Simulation summary

Q: What does derived from a search for surface states (r2SCAN) give for Sr2Nb2O7 (Cmc21)?
A: The surface band gap as a percentage of the bulk gap at the semi-local level is 99 %.